Computed values

Compound & Symmetry & Functional & Result \\
\hline
Rb2UBr5 & Pnma & r2SCAN+U & Br 4p-band center vs. VBM (occupied states) -3.13 eV \\
CuAl2AsSe2 & I-4m2 & r2SCAN meta-GGA & As 4p-band center vs. VBM (occupied states) -3.40 eV; number of electrons in occupied 4p states per Se atom 4.7; Se 4p-band center vs. VBM (occupied states) -3.87 eV \\